Computed values

DFT (r2SCAN) gives AgBiCdF6 (P-6) a theoretical band gap of 3.6 eV.

DD-r2SCANH with spin-orbit coupling predicts that BaScAlTe4 (I-4) has a theoretical band gap of 2.4 eV.

DFT (r2SCAN) gives mu-Ta7Co6 a theoretical band gap of 0.0 eV.

r2SCAN+D3(BJ) predicts that InGaAl4Sb6 (P3m1) has a theoretical band gap of 0.5 eV.

hybrid DFT (HSE06) predicts that C4H6PtS6 (P21/c) has a theoretical band gap of 1.9 eV.

r2SCAN+SOC gives FePt2Ni (P4/mmm) (applied [110]–[001] shear of +2.25%) a theoretical band gap of 0.0 eV.

hybrid DFT (HSE06) gives La3GaCrS7 (P6_3) a theoretical band gap of 1.7 eV.

hybrid DFT (HSE06) predicts that Au2Zn (I4/mmm) has a theoretical band gap of 0.0 eV.

DFT (r2SCAN) predicts that Ta2NbFe3 (P4/mmm) has a theoretical band gap of 0.0 eV.

DFT (r2SCAN) predicts that La3Y2 (R-3m) has a theoretical band gap of 0.0 eV.

r2SCAN+D3(BJ)+SOC gives VWGe2Si2 (C2/m) (cell parameters taken from TaWGe2Si2) a theoretical band gap of 0.0 eV.

r2SCANh gives LaRhTe (P6_3/mmc) a theoretical band gap of 0.0 eV.

DFT-PBEsol gives PbZrO3 (Amm2) a theoretical band gap of 2.6 eV.

DFT (r2SCAN) predicts that TiNi2 (P63/mmc) has a theoretical band gap of 0.0 eV.

hybrid DFT (HSE06) predicts that Ba4In2Te2Se5 (P4/mbm) has a theoretical band gap of 2.7 eV.

hybrid DFT (HSE06) predicts that Y2ScTe2 (P4/mbm) has a theoretical band gap of 0.0 eV.

HSE06+D3(BJ) predicts that NbMo2S4Se2 (P3m1) has a theoretical band gap of 0.0 eV.

hybrid DFT (HSE06) predicts that CdPbF6 (R-3) ((0001) plane strained biaxially by +3%) (remark: doubtful: it relaxed to a cell whose proportions differ from the given one's by over 8%) has a theoretical band gap of 4.1 eV.

hybrid DFT (HSE06) predicts that BaCu2SnTe4 (Ama2) has a theoretical band gap of 1.0 eV.

DD-r2SCANH with spin-orbit coupling gives InGa3O6 (Cm) a theoretical band gap of 4.5 eV. Measurements on (In0.25Ga0.75)2O3 (alloy) find a band gap of 4.55 eV (film).

hybrid DFT (HSE06) gives BaIr2F12 (P-1) a theoretical band gap of 2.0 eV.

hybrid DFT (HSE06) gives Ti6RuTe2 (P-62m) a theoretical band gap of 0.0 eV.

vdW-DF2 predicts that CdSnP2 chalcopyrite ((100) plane strained biaxially by -2%) has a theoretical band gap of 0.5 eV. Experimentally, unstrained CdSnP2 (chalcopyrite, I-42d) has a band gap of 1.17 eV (298 K, direct).

hybrid DFT (HSE06) gives Ti5Te8 (C2/m) a theoretical band gap of 0.1 eV.